AgF2 (Immm) was studied in MS-B86bl, where its DOS within ~0.2 eV of E_F equals 0.466 states/eV per atom and its average v_F equals 2.404 10⁵ m/s.
Al3CuNi2Y3 (P-62m) was studied in r2SCAN+rVV10, where its DOS within ~0.2 eV of E_F equals 0.635 states/eV per atom.
Within PBEsol, Ni5SiAs (P4/mmm) is found to have a DOS within ~0.2 eV of E_F of 0.558 states/eV per atom, an isotropic shear modulus μ (Hill approximation) of 75.59 GPa, a VRH Young's modulus of 202.1 GPa, a C11 of 291.8 GPa, a C12 of 139.9 GPa and a C13 of 184.3 GPa.
Within PBEsol, the (10-10) surface of TiFeP (P-62m) (15.3 Å film) is found to have a DOS within ~0.2 eV of E_F of 0.789 states/eV per atom, a spin polarisation of the electronic states near the Fermi level of -5.67 % and a highest spin magnetic moment among all atomic sites of 2.012 Bohr magnetons.
CaAlSi (P4/nmm) was studied in rSCAN, where its DOS within ~0.2 eV of E_F equals 0.594 states/eV per atom.
the Ir3ZrMg2 (010) surface (Cmmm) (thickness t = 6.7 Å) was studied in LDA (remark: doubtful), where its DOS within ~0.2 eV of E_F equals 0.752 states/eV per atom.
A (110) thin film of In2Ir (~9 Å thick, outermost In replaced by Sn) was studied in HSE06 (remark: doubtful), where its DOS within ~0.2 eV of E_F equals 0.417 states/eV per atom.
Within HISS, Al6Zr2Y (P6/mmm) is found to have a DOS within ~0.2 eV of E_F of 0.267 states/eV per atom.
Bi4HgMgCa2 (I-4m2) was studied in HSE06 (remark: doubtful: the k-mesh, or the interpolation on it, may be too coarse), where its DOS within ~0.2 eV of E_F equals 0.075 states/eV per atom.
Within r²SCAN, NiPt5Ge3 (Amm2) (at 3 GPa) is found to have a DOS within ~0.2 eV of E_F of 0.257 states/eV per atom.
Within r²SCAN, Cu3NiCo (Imm2) is found to have a DOS within ~0.2 eV of E_F of 0.516 states/eV per atom, a spin polarisation of the electronic states near the Fermi level of -35.17 % and a highest spin magnetic moment among all atomic sites of 2.008 Bohr magnetons.
Au2BaSb2 (P21/m) was studied in PBEsol, where its DOS within ~0.2 eV of E_F equals 0.346 states/eV per atom.